DFT results

With PBEsol+SOC, we obtain for TiTa3C4 [Pm-3m] a superconducting gap of 0.78 meV, a gap spread of 32 %, a London penetration depth of 35 nm, a coherence length of 140 nm, a Sommerfeld coefficient with phonon enhancement of 9.4 mJ/(K² mol of formula units) and a states of both spins at Fermi level of 0.31 per eV per atom.